{"formula": "rhombohedral Ag2K2BH4", "sg": "R3m, No. 160", "xc": "r2SCAN+rVV10", "magnetic moment per formula unit [μB]": 0.00}
{"formula": "monoclinic W6Sc2CsSi6N18", "sg": "C2/m, No. 12", "xc": "r²SCAN", "total magnetic moment [μB/formula unit]": 0.00}
{"formula": "TaReSe3Te", "sg": "P3m1", "xc": "PBE+D3(BJ)", "magnetic moment per formula unit [μB]": 0.00}
{"formula": "triclinic V2S3", "sg": "P-1, No. 2", "xc": "r²SCAN", "magnetic moment [μB per formula unit]": 0.00}
{"formula": "monoclinic TiNiLi2O4", "sg": "P2/c, No. 13", "xc": "r2SCAN+U", "net moment per formula unit [μB]": 0.00}
{"formula": "trigonal CrSnInF6", "sg": "P3, No. 143", "xc": "r2SCAN+rVV10", "remark": "doubtful; another spin order may be lower", "total magnetic moment [μB per formula unit]": 3.00}
{"formula": "GdNi9Ge2", "sg": "I41/amd", "xc": "PBE+U", "remark": "another spin order may be lower", "total magnetic moment [μB/formula unit]": 6.98}
{"formula": "TcCo2RhP2", "sg": "Pmn21", "xc": "r2SCAN+rVV10", "magnetic moment [μB/formula unit]": 2.91}
{"formula": "rhombohedral Be2V2CN2", "sg": "R-3m, No. 166", "xc": "r2SCAN+rVV10", "net magnetic moment [μB per formula unit]": 0.00}
{"formula": "hexagonal Al2B5", "sg": "P63/mmc, No. 194", "xc": "r²SCAN", "total magnetic moment [μB per formula unit]": 0.00}
{"formula": "Fe2GaSi", "sg": "P4/mmm", "xc": "GGA-PBEsol", "total spin moment [μB/formula unit]": 0.16}
{"formula": "rhombohedral Al2CoTi", "sg": "R-3m, No. 166", "xc": "r²SCAN", "remark": "another spin order may be lower", "total spin moment [μB/formula unit]": 1.93}
{"formula": "Na2Cu2ThSe4", "sg": "C2/m", "xc": "r²SCAN", "net moment [μB/formula unit]": 0.00}
{"formula": "Tm3Ru2Ge3", "sg": "Cmcm", "xc": "r²SCAN", "remark": "4f moments left out", "magnetic moment per formula unit [μB]": 0.00}
{"formula": "hexagonal ZnNaP", "sg": "P63/mmc, No. 194", "xc": "r²SCAN", "net moment per formula unit [μB]": 0.00}
{"formula": "monoclinic MoTaNaO6", "sg": "Cc, No. 9", "xc": "HSE06", "net moment [μB/formula unit]": 0.00}